Calculated properties

compound, symmetry, system, theory, result, measured
CuPt2F12, P-1, at 300 K, r2SCAN+rVV10, phonon thermal conductivity in the a direction inside one 100 nm grain 1.9 W/(m·K); intragranular κ_lat along the b axis (grain size 100 nm) 2.2 W/(m·K); intragrain lattice thermal conductivity along c for a grain size of 100 nm 1.1 W/(m·K), -
cubic lithium silver hafnium telluride (LiAg3HfTe4), "P-43m, cubic", -, LDA, calculated bandgap energy 1.59 eV, -
cubic titanium manganese nitride (Ti3Mn3N), "Fd-3m, cubic", "double counting: fixed, bands: r2scan, kelvin: 600", r2SCAN+DMFT at 600 K with a fixed double counting, magnetic-ion contribution to the states at the poorer edge of the DMFT gap (0 if there is no gap or a wide band sets it) 0.00 %, -
CuP2O6, C2/c, at 300 K, r²SCAN, LTC along the c-axis 1.8 W/(m·K), -
orthorhombic aluminum tantalum oxide (AlTaO4), "Pbcn, orthorhombic", point defect V_Ta, r2SCAN with HSE06 band edges, number of singly occupied orbitals in the 0 charge state 1; number of singly occupied orbitals in the -3 charge state 2; number of singly occupied orbitals in the -4 charge state 1; number of singly occupied orbitals in the -5 charge state 0.00, -
tetragonal strontium copper arsenide (SrCu2As2), "P4/nmm, tetragonal", -, r²SCAN, K0 83 GPa, -
La3Co2Zn4, C2/m, -, r²SCAN, net magnetic moment μ 0.00 μ_B/atom, -
trigonal zinc beryllium selenide (ZnBeSe2), "P3m1, trigonal", T = 600 K, r²SCAN, lattice contribution to the thermal conductivity 9.8 W/(m·K); lattice thermal conductivity κ_pure of isotopically pure material 10 W/(m·K); lattice thermal conductivity κL for 100 nm grains 5.8 W/(m·K); lattice thermal diffusivity αL 4.9 mm²/s; CV 2.01 MJ/(m³ K); specific-heat-weighted anharmonic phonon linewidth in percent of frequency 2.0, -
orthorhombic lithium titanium oxide (LiTi2O4), "Imm2, orthorhombic", -, r²SCAN, "smallest principal plasma frequency ħω_p 0.69 eV; ratio of the second-largest to the largest principal plasma energy 0.46; solar absorptivity of a planar surface 67 %; T_vis (daylight, 10 nm thick film) 89 %; plasmonic quality factor −ε1/ε2 at 633 nm 0.00; optical reflectance for 633 nm light 32 %", -
hexagonal YTi2Al6 intermetallic, "P6/mmm, hexagonal", -, PBEsol, lowest zone-centre optic mode frequency (negative when imaginary) 122.2 cm-1, -
Ba2GaSbO6, Fm-3m, -, PBEsol, effective mass of electrons 0.13 m0, -
cubic sodium strontium tantalum oxide (NaSr4Ta3O12), "Im-3m, cubic", -, HSE06, ρ 6.864 g/cm^3; average distance from each atom to its closest neighbor 2.141 Å; cell length a 8.124 Å; avg. distance from Sr to its 12 NNs 2.874 Å, -
monoclinic Br2CdO2PbSr, "Cm, monoclinic", T = 300 K, r²SCAN, wavenumber below which vibrational modes carry 50% of the heat current 39 cm-1; wavenumber below which vibrational modes carry 90% of the heat current 288 cm-1, -
Y(0001) on TiSi-ended Ti5Si3(0001) (Mn5Si3 structure), -, -, r2SCAN+rVV10, interfacial work of separation 2.91 J m⁻²; adhesion energy Wad (capped at twice the metal's surface energy) 2.42 J m⁻²; Young–Dupré contact angle 0 degrees; interfacial spacing d 2.12 Å, -
orthorhombic lanthanum gold germanide (La2Au3Ge), "Pmm2, orthorhombic", -, r²SCAN, average La Bader charge 1.66 e; average Au Bader charge -0.94 e; average Ge Bader charge -0.49 e, -
1T-S2Zr, "P-3m1, trigonal", -, HSEsol, ε∞ 7.33, "electronic permittivity 9.23 (CdI2 type, in the basal plane, 298 K, infrared reflectance)"